compound	space group	theory	mean Bader charge (V) [e]	mean Bader charge (Ru) [e]	mean Bader charge (Ir) [e]
Ir5RuV2	Pbam	DFT (r2SCAN)	1.38	-0.07	-0.54